Calculations on orthorhombic CdCaBaSb2 [Cmc21, #36] with r²SCAN+rVV10 yield an upper bound on the polar well depth of 46.3 meV/atom and a total-energy difference E(nonpolar reference) − E(polar) of 46.3 meV/atom.